First-principles data

Formula; Symmetry; Theory; Remark; Result
AlInS2; I4/mcm, No. 140; DFT (r2SCAN); -; magnetic moment per formula unit 0.00 μB
CNTh; C2/m, No. 12; r2SCAN+rVV10; -; total magnetic moment 0.00 μB per formula unit
Mn4O11Sr4; Cm, No. 8; r2SCAN+U; -; total spin moment per formula unit 0.00 μB
P3Pd2Pt2Sr2; I-4m2, No. 119; DFT (r2SCAN); -; magnetic moment 0.00 μB/formula unit
Al7CoGd8O24; P-1, No. 2; DFT (r2SCAN); -; total spin moment 0.00 μB/formula unit
CrMoNi10; I4/mmm, No. 139; DFT (PBEsol); another spin order may be lower; total magnetic moment per formula unit 4.45 μB
CdNaSb; Pnma, No. 62; HSEsol; -; M_tot per f.u. 0.00 μ_B
AgKO4SiZn; Pc, No. 7; hybrid DFT (HSE06); -; net magnetic moment 0.00 μB/formula unit
InO3Sb; Pna21, No. 33; DFT (r2SCAN); -; total magnetic moment 0.00 μB per formula unit
AlF6KPd; P312, No. 149; DFT (r2SCAN); -; net moment 0.00 μB/formula unit
InNb2Sn; Cm, No. 8; DFT (r2SCAN); -; total spin moment 0.00 μB/formula unit
P2RuZr; Pbcn, No. 60; r2SCAN+rVV10; -; total spin moment 0.00 μB per formula unit
BaCoP2V; I-4m2, No. 119; WC; another spin order may be lower; magnetic moment 0.60 μB per formula unit
CeNaSeTe; R3m, No. 160; r2SCAN+rVV10; -; magnetic moment 0.00 μB per formula unit
rock salt nickel oxide; -; rVV10; in its own antiferromagnetic order; net moment per formula unit 0.00 μB
Bi3KNi2Zr2; P-3m1, No. 164; DFT (r2SCAN); -; total spin moment 0.00 μB/formula unit